First-principles data

r2SCAN run on c-Zr3N4 (No. 220), temperature: 300, carriers: electrons, doping: 19 finished: mobility of electrons at 300 K by AMSET along the second-best axis = 364 cm²/(V s), share of polar phonons in the pure crystal's scattering of electrons at 300 K = 97 %, rate at which polar phonons scatter electrons in the pure crystal at 300 K = 10.9 per ps, mobility with 10¹⁹ electrons per cm³ at 300 K by AMSET = 321 cm²/(V s), conductivity with 10¹⁹ electrons per cm³ at 300 K by AMSET = 515 S/cm, peak power factor with electrons at 300 K by AMSET along the best axis = 19.8 μW/(cm K²)